monoclinic ordered PtSe0.75S1.25 in Pm
functional: rev-vdW-DF2
cell volume V (12 atoms): 245.8 Å³
volume per atom: 20.49 Å³

wurtzite Si0.5Ge0.5 in P6_3mc
functional: r²SCAN+rVV10
cell volume V: 85.11 Å³
number of atoms in the cell: 4
volume per atom: 21.28 Å³

orthorhombic Ni3Pt3Fe2 in Pmmm
functional: EAM (force field)
cell volume V: 97.27 Å³
number of atoms in the cell: 8

Nb2CrMn in Fm-3m
functional: AM05
cell volume V (16 atoms): 224.6 Å³

cubic CuZn3Au12 in Im-3m
functional: SG4
cell volume V: 513.3 Å³
number of atoms in the cell: 32

monoclinic AlScCu2O4 in C2/m
functional: PBE
cell volume V (Z = 2): 187.3 Å³

HfSnS4 in P3m1
functional: MACE-MPA-0+D3(BJ) (machine-learned potential)
cell volume V: 131.2 Å³
number of formula units Z: 1

Ga2AlP3 in I-4m2
functional: PBE
cell volume V (Z = 2): 254.2 Å³
volume per atom: 21.18 Å³

chalcopyrite MgSiP2
functional: MS0
cell volume V: 333.4 Å³
number of atoms in the cell: 16

MgVP4O12 in C2/c
functional: r²SCAN+U
cell volume V (72 atoms): 869.8 Å³

cubic CoP3 in Im-3
functional: r²SCAN+rVV10
cell volume V: 452.2 Å³
number of atoms in the cell: 32

tetragonal InB4P4Sb in I-4
functional: r2SCAN
cell volume V: 300.5 Å³
number of atoms in the cell: 20

Cs2RbOsO4 in C2
functional: r2SCAN
cell volume V (Z = 2): 357.0 Å³

cubic PtSbSe in P2_13
functional: PBEsol
cell volume V: 253.8 Å³
number of atoms in the cell: 12

tetragonal Pt5Ni4Co4 in I4/m
functional: r2SCAN
cell volume V: 330.5 Å³
number of formula units Z: 2

Ag2CdHfSe2Te2 in Fmm2
functional: HSE06
cell volume V (32 atoms): 993.0 Å³